Calculated properties

At the r2SCAN+rVV10 level, Ge₂SiF₈ (space group C2/m) shows a unit cell volume (22 atoms) of 294.6 Å³.